Ni3ZnB (space group P6_3/mmc, No. 194) by r2SCAN => ΔE_hull 121 meV per atom, cohesive energy 4.48 eV atom⁻¹, N(EF) 0.55 per eV per atom, γ_bare 6.50 mJ/(mol K²), ρ_calc 8.13 g/cm3
Y3AgAu2 (space group P4/mmm) by r2SCAN => ΔE_hull 23 meV per atom, cohesive energy 4.40 eV atom⁻¹, N(EF) 0.53 per eV per atom, γ_bare 7.44 mJ/(mol K²), ρ_calc 9.14 g/cm3, DFT+SOC formation energy -0.743 eV atom⁻¹
Ni2RhS4 (space group P-1, No. 2) by r2SCAN => ΔE_hull 44 meV per atom, cohesive energy 4.29 eV atom⁻¹, N(EF) 0.30 per eV per atom, γ_bare 4.97 mJ/(mol K²), ρ_calc 5.40 g/cm3
Na3Ni2HfO6 (space group C2/m, No. 12) by r2SCAN+U => ΔE_hull 47 meV per atom, N(EF) 0.17 per eV per atom, γ_bare 4.9 mJ/(mol K²), ρ_calc 5.88 g/cm3, DFT+SOC formation energy -2.072 eV atom⁻¹
Ba6IrIn (space group C2/m, No. 12) by r2SCAN+rVV10 => ΔE_hull 86 meV per atom, cohesive energy 3.15 eV atom⁻¹, N(EF) 0.79 per eV per atom, γ_bare 14.88 mJ/(mol K²), ρ_calc 4.53 g/cm3, DFT+SOC formation energy -0.181 eV atom⁻¹
Y2ScMg3 (space group P4/mmm, No. 123) by r2SCAN => ΔE_hull 9 meV per atom, cohesive energy 2.98 eV atom⁻¹, N(EF) 0.93 per eV per atom, γ_bare 13.14 mJ/(mol K²), ρ_calc 3.12 g/cm3
BiHfGe2O8 (space group I-4m2) by r2SCAN => ΔE_hull 96 meV per atom, cohesive energy 5.33 eV atom⁻¹, N(EF) 0.19 per eV per atom, γ_bare 5.4 mJ/(mol K²), ρ_calc 7.39 g/cm3, DFT+SOC formation energy -2.020 eV atom⁻¹
La2YZrAs4 (space group P2/m, No. 10) by r2SCAN+rVV10 => ΔE_hull 23 meV per atom, cohesive energy 5.57 eV atom⁻¹, N(EF) 0.25 per eV per atom, γ_bare 4.64 mJ/(mol K²), ρ_calc 6.20 g/cm3
Ti5Rh6Sn (space group Immm, No. 71) by r2SCAN => ΔE_hull 32 meV per atom, cohesive energy 5.73 eV atom⁻¹, N(EF) 0.50 per eV per atom, γ_bare 14.3 mJ/(mol K²), ρ_calc 8.97 g/cm3, DFT+SOC formation energy -0.780 eV atom⁻¹
Y2ReC2 (space group Pnma) by r2SCAN => ΔE_hull 0.0 meV per atom, cohesive energy 6.75 eV atom⁻¹, N(EF) 0.38 per eV per atom, γ_bare 4.50 mJ/(mol K²), ρ_calc 7.75 g/cm3, DFT+SOC formation energy -0.539 eV atom⁻¹
Sc3ZrAu4 (space group R-3m, No. 166) by r2SCAN => ΔE_hull 41 meV per atom, cohesive energy 4.69 eV atom⁻¹, N(EF) 0.87 per eV per atom, γ_bare 16.32 mJ/(mol K²), ρ_calc 10.77 g/cm3, DFT+SOC formation energy -0.788 eV atom⁻¹
BaCa2Al9 (space group R-3m) by r2SCAN => ΔE_hull 41 meV per atom, cohesive energy 3.47 eV atom⁻¹, N(EF) 0.46 per eV per atom, γ_bare 13.0 mJ/(mol K²), ρ_calc 2.98 g/cm3
YPd15Bi4 (space group P4/mmm, No. 123) by r2SCAN => ΔE_hull 19 meV per atom, cohesive energy 4.09 eV atom⁻¹, N(EF) 0.59 per eV per atom, γ_bare 28.0 mJ/(mol K²), ρ_calc 12.16 g/cm3, DFT+SOC formation energy -0.307 eV atom⁻¹
Ca2PdSn2 (space group P4/mbm, No. 127) by r2SCAN => ΔE_hull 89 meV per atom, cohesive energy 3.68 eV atom⁻¹, N(EF) 0.24 per eV per atom, γ_bare 2.85 mJ/(mol K²), ρ_calc 5.52 g/cm3, DFT+SOC formation energy -0.720 eV atom⁻¹
Rb3Cu2Br5Cl2 (space group I4/mmm) by r2SCAN+rVV10 => ΔE_hull 33 meV per atom, cohesive energy 3.04 eV atom⁻¹, N(EF) 0.21 per eV per atom, γ_bare 6.0 mJ/(mol K²), ρ_calc 4.19 g/cm3
LiErSn (space group P6_3mc, No. 186) by r2SCAN (remark: 4f levels left out) => ΔE_hull 0.0 meV per atom, N(EF) 0.18 per eV per atom, γ_bare 1.26 mJ/(mol K²), ρ_calc 7.21 g/cm3, DFT+SOC formation energy -0.732 eV atom⁻¹